r2SCAN meta-GGA gives monoclinic HfTa3N6 (P2_1/m) a unit cell volume (Z = 2) of 217.4 Å³.

r2SCAN meta-GGA predicts that Ca2ErH3 (P3m1) has a unit cell volume (Z = 1) of 112.8 Å³.

MS0 gives tetragonal Ru5Au (P4/mmm) a cell volume (6 atoms) of 83.80 Å³ and a volume per atom of 13.97 Å³.

spline MEAM (force field) gives type-VIII clathrate elemental silicon a unit-cell volume (46 atoms) of 1012 Å³.

PET-MAD-S 1.6 (machine-learned potential) gives cubic AgInSn (F-43m) a volume of the conventional unit cell (Z = 4) of 311.1 Å³.

HSE06 hybrid DFT gives tetragonal ordered ScP0.5Sb0.5 (P4/mmm) a cell volume (4 atoms) of 88.24 Å³.

r2SCAN meta-GGA gives tetragonal Ni3Co4Al (P4/mmm) a cell volume V of 87.71 Å³ and a number of formula units Z of 1.

SevenNet-l3i5 (machine-learned potential) gives lonsdaleite germanium a cell volume (4 atoms) of 95.57 Å³.